Computed values

Compound  Space group  Method  Unit-cell volume (Z = 4) [Å³]  Volume per atom [Å³]
BaYSb  I4/mmm  r2SCAN  436.7  36.40